r2SCAN with HSE06 band edges gives Al on Zn's site in ZnBeSi2N4 (I-4) a (0/1+) donor level above the valence band of 4.71 eV and a (0/1+) donor level below the conduction band of 0.07 eV. DD-RSH-CAM predicts that V_Cu in CuAlTeSe (Cc, no. 9) has a (1-/0) acceptor level above the valence band of 0.07 eV and a (1-/0) acceptor level below the conduction band of 2.65 eV. HSE06 hybrid DFT gives Cl on O's site in CdZn4O5 (I-4m2) (site 4f at 0 0.5 0.06) a (0/1+) donor level above the valence band of 1.86 eV and a (0/1+) donor level below the conduction band of 0.02 eV. HSE06 hybrid DFT gives V_Te in MgCd2ZnTe4 (I-4, no. 82) a (0/2+) transition level above the valence band of 1.03 eV, a (0/2+) transition level below the conduction band of 1.11 eV, a (2-/0) transition level above the valence band of 2.06 eV and a (2-/0) transition level below the conduction band of 0.08 eV. HSE06 hybrid DFT gives Cl_S in NaErS2 (R-3m, no. 166) (remark: further charges may be stable; 4f levels left out) a (0/1+) donor level above the valence band of 3.20 eV and a (0/1+) donor level below the conduction band of 0.05 eV. HSE06 hybrid DFT predicts that N_O in Zr3SiO8 (I-42m, no. 121) (on the 8i (0.2, 0.2, 0.42) site) has a (2+/3+) triple donor level above the valence band of 1.50 eV and a (2+/3+) triple donor level below the conduction band of 4.15 eV. HSE06 hybrid DFT predicts that W_Si in 3C-SiC has a (1+/2+) double donor level above the valence band of 1.11 eV, a (1+/2+) double donor level below the conduction band of 1.12 eV, a (0/1+) donor level above the valence band of 1.77 eV and a (0/1+) donor level below the conduction band of 0.46 eV. As measured, SiC (4H, P63mc) has a defect level below the conduction band of 1.45 eV (for W, deep donor (+/0), approximate optical photoionization threshold, photo-induced absorption threshold). HSE06 hybrid DFT gives Al_Zr in BaZrO3 (R-3c, no. 167) a (1+/2+) double donor level above the valence band of 0.41 eV, a (1+/2+) double donor level below the conduction band of 4.29 eV, a (1-/1+) transition level above the valence band of 0.97 eV and a (1-/1+) transition level below the conduction band of 3.74 eV. r2SCAN meta-GGA gives C_N in BN (F-43m, no. 216) a (0/1+) donor level above the valence band of -0.09 eV and a (1-/0) acceptor level above the valence band of 0.59 eV. HSE06 hybrid DFT predicts that F on O's site in La2W2O9 (P-1) (site 2i at 0.23 0.82 0.09) (remark: further charges may be stable) has a (0/1+) donor level above the valence band of 3.86 eV and a (0/1+) donor level below the conduction band of 0.62 eV. PBE0 predicts that Ca_Hf-F_O in monoclinic HfO2 (P21/c, no. 14) (remark: at or just beyond a band edge in HSE06) has a (2-/1-) double acceptor level above the valence band of 6.21 eV and a (2-/1-) double acceptor level below the conduction band of 0.24 eV. r2SCAN meta-GGA predicts that Ga_Hf-Ta_Hf in HfZrO4 (Pc, no. 7) (ordered alloy phase) (remark: the host may rearrange around Ga_Hf–Ta_Hf(+2)) has a (1+/2+) double donor level above the valence band of -0.29 eV. r2SCAN with HSE06 band edges gives H_i in Ca11Al14O32 (C2, no. 5) a (1-/1+) transition level above the valence band of 3.85 eV and a (1-/1+) transition level below the conduction band of 1.05 eV. HSE06 hybrid DFT gives F_S in AgZn3GaS5 (P1, no. 1) (at (0.1, 0.13, 0.4), Wyckoff 1a) a (1-/1+) transition level above the valence band of 2.07 eV and a (1-/1+) transition level below the conduction band of 0.78 eV. r2SCAN meta-GGA predicts that Si on Al's site next to interstitial H in theta-Al2O3 (C2/m) (remark: at or just beyond a band edge in HSE06) has a (2-/0) transition level above the valence band of 5.92 eV. HSE06 hybrid DFT predicts that Bi vacancy in Bi4In2S9 (P-3c1) (site 4d at 1/3 2/3 0.02) (remark: further charges may be stable) has a (1-/1+) transition level above the valence band of 0.44 eV, a (1-/1+) transition level below the conduction band of 0.82 eV, a (3-/1-) transition level above the valence band of 0.44 eV and a (3-/1-) transition level below the conduction band of 0.82 eV.